DFT results

We ran r2SCAN+U+rVV10 on CoAu2F8 [C2/m] and found that its Vzz(Co) is 4.51 ×10²¹ V/m², its quadrupole asymmetry parameter for cobalt is 0.26, its Co quadrupolar coupling magnitude is 45.8 MHz and its highest zero-field quadrupole resonance frequency of the Co nuclei is 9.74 MHz.

We ran DFT (r2SCAN) on CaAu4Al2 [I4/mmm] and found that its Vzz(Ca) is 1.66 ×10²¹ V/m², its quadrupole asymmetry parameter for calcium is 0.00, its Ca quadrupolar coupling magnitude is 1.63 MHz, its highest zero-field quadrupole resonance frequency of the Ca nuclei is 0.350 MHz, its Vzz(Al) is -0.43 ×10²¹ V/m² and its quadrupole asymmetry parameter for aluminum is 0.00.

We ran r2SCAN+rVV10 on RbAg2AsS4 [I-42m] and found that its Vzz(Rb) is 0.45 ×10²¹ V/m², its quadrupole asymmetry parameter for rubidium is 0.00, its Rb quadrupolar coupling magnitude is 1.47 MHz, its highest zero-field quadrupole resonance frequency of the Rb nuclei is 0.734 MHz, its Vzz(Ag) is 8.74 ×10²¹ V/m² and its quadrupole asymmetry parameter for silver is 0.00.

When Ca2La2Ru [P4/mmm, no. 123] is calculated with DFT (r2SCAN), the Vzz(La) is 11.2 ×10²¹ V/m², the quadrupole asymmetry parameter for lanthanum is 0.52, the La quadrupolar coupling magnitude is 55.8 MHz, the highest zero-field quadrupole resonance frequency of the La nuclei is 11.6 MHz, the Vzz(Ru) is -10.8 ×10²¹ V/m² and the quadrupole asymmetry parameter for ruthenium is 0.00.

When Ta3GaC [Cmcm, no. 63] is calculated with DFT (r2SCAN), the Vzz(Ga) is -3.56 ×10²¹ V/m², the quadrupole asymmetry parameter for gallium is 0.96, the Ga quadrupolar coupling magnitude is 14.7 MHz, the highest zero-field quadrupole resonance frequency of the Ga nuclei is 8.41 MHz, the Vzz(C) is -0.74 ×10²¹ V/m² and the quadrupole asymmetry parameter for carbon is 0.68.

When LaMnIrSi2 [I-4m2, no. 119] is calculated with DFT (r2SCAN), the Vzz(La) is -5.38 ×10²¹ V/m², the quadrupole asymmetry parameter for lanthanum is 0.37, the La quadrupolar coupling magnitude is 26.8 MHz, the highest zero-field quadrupole resonance frequency of the La nuclei is 5.66 MHz and the Vzz(Mn) is 0.94 ×10²¹ V/m².

We ran DFT (r2SCAN) on Ti3FeN [Cmcm, no. 63] and found that its Vzz(Fe) is -4.99 ×10²¹ V/m², its quadrupole asymmetry parameter for iron is 0.35, its Vzz(N) is -0.44 ×10²¹ V/m², its quadrupole asymmetry parameter for nitrogen is 0.18, its N quadrupolar coupling magnitude is 0.219 MHz and its highest zero-field quadrupole resonance frequency of the N nuclei is 0.174 MHz.

We ran DFT (r2SCAN) on La5RuAg [C2/c, no. 15] and found that its Vzz(Ru) is -14.2 ×10²¹ V/m², its quadrupole asymmetry parameter for ruthenium is 0.79, its Ru quadrupolar coupling magnitude is 158 MHz, its highest zero-field quadrupole resonance frequency of the Ru nuclei is 43.2 MHz, its Vzz(Ag) is -4.68 ×10²¹ V/m² and its quadrupole asymmetry parameter for silver is 0.70.

We ran DFT (r2SCAN) on ScZrNi2Sb2 [I-42d] and found that its Vzz(Sb) is -0.67 ×10²¹ V/m², its quadrupole asymmetry parameter for antimony is 0.40, its Sb quadrupolar coupling magnitude is 8.79 MHz and its highest zero-field quadrupole resonance frequency of the Sb nuclei is 2.56 MHz.

When ScMgPd [I4mm, no. 107] is calculated with DFT (r2SCAN), the Vzz(Sc) is 2.45 ×10²¹ V/m², the quadrupole asymmetry parameter for scandium is 0.00, the Sc quadrupolar coupling magnitude is 13.0 MHz, the highest zero-field quadrupole resonance frequency of the Sc nuclei is 2.79 MHz, the Vzz(Mg) is 0.14 ×10²¹ V/m² and the quadrupole asymmetry parameter for magnesium is 0.00.

We ran DFT (r2SCAN) on Ba2VH6 [Fm-3m, no. 225] and found that its Vzz(Ba) is 0.122 ×10²¹ V/m², its quadrupole asymmetry parameter for barium is 0.00, its Ba quadrupolar coupling magnitude is 0.697 MHz, its highest zero-field quadrupole resonance frequency of the Ba nuclei is 0.349 MHz, its Vzz(V) is -0.03 ×10²¹ V/m² and its quadrupole asymmetry parameter for vanadium is 0.00.

We ran DFT (r2SCAN) on Hf2ZrC3 [Pnma] and found that its Vzz(Zr) is -0.33 ×10²¹ V/m², its quadrupole asymmetry parameter for zirconium is 0.13, its Zr quadrupolar coupling magnitude is 1.41 MHz and its highest zero-field quadrupole resonance frequency of the Zr nuclei is 0.421 MHz.

We ran DFT (r2SCAN) on Ba2PdH6 [Cmce, no. 64] and found that its Vzz(Ba) is 0.82 ×10²¹ V/m², its quadrupole asymmetry parameter for barium is 0.17, its Ba quadrupolar coupling magnitude is 4.69 MHz and its highest zero-field quadrupole resonance frequency of the Ba nuclei is 2.35 MHz.

When Ta2NbPt [P4_2/mmc, no. 131] is calculated with DFT (r2SCAN), the Vzz(Ta) is 7.94 ×10²¹ V/m², the quadrupole asymmetry parameter for tantalum is 0.86, the Ta quadrupolar coupling magnitude is 609 MHz, the highest zero-field quadrupole resonance frequency of the Ta nuclei is 120 MHz, the Vzz(Nb) is 9.68 ×10²¹ V/m² and the quadrupole asymmetry parameter for niobium is 0.00.

When MgNi4Ag [F-43m, no. 216] is calculated with DFT (r2SCAN), the Vzz(Mg) is 0.00 ×10²¹ V/m², the Vzz(Ni) is 0.65 ×10²¹ V/m², the quadrupole asymmetry parameter for nickel is 0.00, the Ni quadrupolar coupling magnitude is 2.56 MHz, the highest zero-field quadrupole resonance frequency of the Ni nuclei is 1.28 MHz and the Vzz(Ag) is 0.00 ×10²¹ V/m².

We ran DFT (r2SCAN) on V3MoRh2 [Cmmm, no. 65] and found that its Vzz(Mo) is 2.91 ×10²¹ V/m², its quadrupole asymmetry parameter for molybdenum is 0.16, its Mo quadrupolar coupling magnitude is 1.55 MHz and its highest zero-field quadrupole resonance frequency of the Mo nuclei is 0.462 MHz.